Task: estimate the r2SCAN result for ReN in P63/mmc.
Answer: bulk modulus 395 GPa

Q: What does HSE06 give for rhombohedral ordered NiSn0.9375Ge0.0625O3 in R3?
A: The calculated energy gap is 3.54 eV.

Task: estimate the r2SCAN result for monoclinic Zr-Co-Ni compound Zr2CoNi in P21/m ((001) plane strained biaxially by -0.5%).
Answer: lowest zone-center optical phonon frequency (negative if imaginary) 91.95 cm^-1

Q: What does r2SCAN+rVV10 with HSE06 band edges give for O on Sb's site in SrCuSb in P63/mmc?
A: The E(0/-) - E_VBM is 0.05 eV and the E_CBM - E(0/-) is 0.35 eV.